Calculated properties

ScZr4In (Cmmm, #65) by PET-OMat-S (machine-learned potential) -> conventional cell volume 275.3 Å³, number of formula units Z 2
VCrPtGa (F-43m, #216) by DFT-r2SCAN -> conventional cell volume (Z = 4) 224.8 Å³
ZrGe2SiO8 (Amm2, #38) by SevenNet-l3i5 (machine-learned potential) -> conventional cell volume (48 atoms) 496.2 Å³, volume per atom 10.34 Å³
CoPd2Pt2Ni4 (Imm2) by EAM (force field) -> conventional cell volume (Z = 2) 226.6 Å³
GeSnSSe (Cm) by DFT-PBEsol -> conventional cell volume 366.3 Å³, number of atoms in the cell 16, volume per atom 22.89 Å³
MnHfSi (Cmcm, #63) by DFT-PBEsol -> conventional cell volume 175.1 Å³, number of formula units Z 4, volume per atom 14.59 Å³
MnSb (P63/mmc) by revTPSS -> conventional cell volume (Z = 2) 77.61 Å³, volume per atom 19.40 Å³
HfPd3 (Pm-3m) by DFT-PBE -> conventional cell volume 64.72 Å³, number of atoms in the cell 4